compound	space group	method	remark	result
monoclinic Cu₂Ir₂S₃O₃	Cm	GGA-PBEsol	-	unit cell volume 291.1 Å³; number of formula units Z 2
hexagonal Fe₅Eu	P6/mmm	PET-OMat-S (machine-learned potential)	-	unit-cell volume (6 atoms) 89.93 Å³
monoclinic Mg₃BeSeTeS₂	Cm	r²SCAN	-	cell volume (Z = 2) 379.0 Å³
monoclinic Ge₂SbS₃	P2₁/m	r2SCAN+rVV10	-	volume of the unit cell 282.7 Å³; number of atoms in the cell 12
monoclinic CoCl₃ (cobalt trichloride)	C2/m	LDA	-	unit cell volume (Z = 4) 296.8 Å³
orthorhombic SiSe₂ (silicon(IV) selenide)	Ibam	LDA	doubtful: it relaxed to a cell whose proportions differ from the given one's by over 8%	unit cell volume 310.4 Å³; number of formula units Z 4
Mg2HgZn2Se5	R3m	PET-OMat-S (machine-learned potential)	-	unit cell volume (hexagonal axes) 789.8 Å³; number of atoms in the cell 30
orthorhombic Ga₃InAs₂P₂	Pmm2	PET-OMat-S (machine-learned potential)	-	volume of the conventional unit cell 189.0 Å³; number of formula units Z 1